Calculated properties

| Crystal | Symmetry | Case | Method | Remark | Result | experimental value |
|---|---|---|---|---|---|---|
| Ag2MgGeS4 | I-4 | self-trapped hole | r2SCAN meta-GGA | no self-trapped carrier was found | self-trapping energy EST 0.00 eV | - |
| BiKO3 | R-3, No. 148 | - | HSE06 hybrid DFT | - | calculated min. direct gap 2.77 eV; bandgap calculated with spin–orbit coupling (SOC) 2.68 eV | BiKO3 (phase not stated): band gap = 2.04 eV |
| TaW3S7Te | P3m1 | - | DFT-LDA | - | N(E) within ~0.4 eV of EF 0.200 states/eV per atom | - |
| ordered W0.5Mo0.5S2 | P-3m1, No. 164 | at a temperature of 300 K | r2SCAN+rVV10 | - | lattice thermal conductivity 100 W/mK; kL (no isotope scattering) 130 W/mK; κph with boundary scattering for 100 nm grains 29 W/mK; thermal diffusivity α (lattice only) 53 mm²/s; isochoric volumetric heat capacity 1.92 MJ/(m³ K); heat-capacity-weighted anharmonic phonon linewidth as a percentage of frequency 0.16 | - |
| Al2BaBi2O7 | R32, No. 155 | (0001)-plane biaxial strain: +1.5% | HSE06 hybrid DFT | - | calculated direct band gap 4.784 eV; ΔE vs. the undeformed cell 3.558 meV atom⁻¹; mean in-plane normal stress in the tension-positive convention 2.106 GPa | - |
| Au2Li | R-3m, No. 166 | - | r2SCAN meta-GGA | - | crystallographic density Dx 13.71 g/cc; formation energy ΔEcp relative to the most competing phases 96 meV atom⁻¹; E_coh per atom 3.12 eV atom⁻¹; electronic density of states at the Fermi level N(EF) 0.26 per eV per atom | - |
| AgIn2SbTe2 | Cmc2_1, No. 36 | point defect Ag_In, in the growth environment that most promotes this defect | r2SCAN+rVV10 with HSE06 band edges | further charges may be stable | formation energy at the VBM for charge state -1 0.92 eV; formation energy at the VBM for charge state -2 1.21 eV | - |
| La4Si3 (211) | I-43d, No. 220 | - | r2SCAN meta-GGA | - | E_surf 0.99 J/m^2 | - |
| Ni3Al4 | Ia-3d | Ni 2p3/2 core level | HSE06 hybrid DFT | - | binding energy with respect to EF 851.04 eV | - |
| Al13La4 | C2/m, No. 12 | - | r2SCAN meta-GGA | - | heat of formation -0.36 eV atom⁻¹ | - |
| Ag2Ga2GeO6 | C2/m, No. 12 | external pressure of 6 GPa | r2SCAN meta-GGA | - | frequency of the lowest Γ-point optical mode (negative values denote imaginary frequencies) 48.54 1/cm | - |
| CrO8Se2Tl | P-3, No. 147 | - | r2SCAN shifted to the HSE06 gap | - | long-wavelength limit of the optical refractive index n∞ 1.82; high-frequency dielectric constant 3.32; optical constant n at 589 nm 1.85; Δn (long-wavelength limit) 0.006; refractive-index anisotropy at 589 nm 0.008; Abbe number 40 | - |
| V2B3/Si(100) interface | - | - | r2SCAN meta-GGA | - | interfacial energy 1.86 J/m^2 | - |
| HfTiFe2 | Fm-3m | 57Fe Mössbauer spectrum | r2SCAN meta-GGA | - | chemical isomer shift of Fe relative to metallic α-iron -0.20 mm/s; Mössbauer quadrupole splitting of iron 0.00 mm/s | - |
| In3Sb2 | P-3m1, No. 164 | - | r2SCAN meta-GGA | - | unit-cell parameter a 4.930 Å; cell length c 7.392 Å; crystallographic density Dx 6.275 g/cc; ⟨dNN⟩ 3.055 Å | - |
| delta-AuSn | - | (0001)-plane biaxial strain: +2% | AM05 | - | calculated bandgap 0.00 eV | unstrained AuSn (B8_1, P63/mmc): band gap = 0 eV (a metal, no gap) |
| Ca5Nb4O15 | P-3m1, No. 164 | - | r2SCAN shifted to the HSE06 gap | - | direct optical absorption onset E_onset at 1 μm⁻¹ 4.69 eV; calculated E_onset − Eg 0.65 eV; direct optical absorption onset E_onset at 10 μm⁻¹ 4.80 eV; 589 nm absorption coefficient due to k-conserving transitions 0.00 per μm; ideal PCE at 0.5 μm absorber thickness (direct transitions only) 0.0 % | - |
| alpha-Ge | - | point defect Vac_Ge, in the growth environment that most promotes this defect | r2SCAN with HSE06 band edges | In silicon so small a cell misses the pairing of the vacancy's bonds, so +1 comes out stable, which it isn't, and in r2SCAN the levels were 0.4 eV off | formation energy at the VBM for charge state 0 3.03 eV; formation energy at the VBM for charge state -1 3.17 eV; formation energy at the VBM for charge state -2 3.48 eV; formation energy at the VBM for charge state -3 3.90 eV; formation energy at the VBM for charge state -4 4.79 eV | - |
| Sr4Pd4Au4As4Bi3Sb | I4mm | - | GGA-PBEsol | - | heat of formation -0.58 eV atom⁻¹ | - |
| P6_3/mmc Ti(0001)/Fm-3m ZrO2(110) interface | - | - | r2SCAN+rVV10 | this method failed a lab check: work of separation | separation work 2.90 J/m^2 | - |
| Sn2H3CPO3Cl2 (001) | P-1, No. 2 | outermost layer Sn, subsurface Cl, from the bulk band edges | r2SCAN+rVV10 | - | surface electron affinity (EA) 2.43 eV | - |
| Fm-3m ZrC(100)/P4/nmm PrOCl(001) | - | - | r2SCAN+rVV10 with HSE06 band edges | this method failed a lab check: a barrier's change between two metals on one substrate; 4f levels left out | Schottky barrier to the conduction band 1.65 eV; Schottky barrier to the valence band 4.24 eV | - |
| rock-salt BaTe | Fm-3m | - | r2SCAN+rVV10 | without LO-TO splitting | highest Γ-point phonon frequency 98 1/cm | - |
| Ir2PdSi2 (100) | P4/mbm, No. 127 | 7.0 Å slab | r2SCAN+SOC | - | work function Φ 5.04 eV | - |
| CaYPd4Ge2 | P-6m2 | - | r2SCAN meta-GGA | - | average partial charge on calcium by Bader partitioning 1.41 e; average partial charge on yttrium by Bader partitioning 1.81 e; average partial charge on palladium by Bader partitioning -0.78 e; average partial charge on germanium by Bader partitioning -0.05 e | - |
| CuGa4Rh3Y2 | P-4m2, No. 115 | - | r2SCAN meta-GGA | - | Y 4d PDOS per atom integrated over occupied states 1.9; occupied Y 4d band centre relative to EF -2.69 eV; Rh 4d PDOS per atom integrated over occupied states 8.4; occupied Rh 4d band centre relative to EF -2.65 eV; Cu 3d PDOS per atom integrated over occupied states 9.7; occupied Cu 3d band centre relative to EF -3.39 eV | - |
| CaMgTe2 | R-3m, No. 166 | at a temperature of 300 K | r2SCAN+rVV10 | - | lattice thermal conductivity 3.6 W/mK; kL (no isotope scattering) 3.7 W/mK; κph with boundary scattering for 100 nm grains 2.5 W/mK; thermal diffusivity α (lattice only) 2.6 mm²/s; isochoric volumetric heat capacity 1.38 MJ/(m³ K); heat-capacity-weighted anharmonic phonon linewidth as a percentage of frequency 3.9 | - |
| Pm-3m HoTl(100) on Fm-3m KI(100) | - | - | r2SCAN+rVV10 | - | smallest cross-interface atomic separation 3.29 Å; interface dipole Δ 2.03 eV | - |
| Ba2MnO6Po | Fm-3m, No. 225 | - | r2SCAN+U | - | ηQ(Mn) 0.00; ηQ(Po) 0.00 | - |
| Fe2GeSiY | I4mm, No. 107 | - | r2SCAN meta-GGA | - | Y 4d partial density of states at the Fermi level per eV per Y atom 0.29; Fe 3d partial density of states at the Fermi level per eV per Fe atom 0.33; Ge 4s partial density of states at the Fermi level per eV per Ge atom 0.014; Ge 4p partial density of states at the Fermi level per eV per Ge atom 0.14; Si 3p partial density of states at the Fermi level per eV per Si atom 0.14 | - |
| Br8InPuSn2 | P-1, No. 2 | - | r2SCAN+U | - | shortest Sn–Br distance 2.70 Å; shortest Pu–Br distance 2.89 Å; shortest In–Br distance 3.23 Å | - |
| P2_12_12 Pd7Se4(010)/Ia-3 Lu2O3(110) interface | - | - | r2SCAN+rVV10 | - | smallest cross-interface atomic separation 2.06 Å; interface dipole Δ 1.45 eV | - |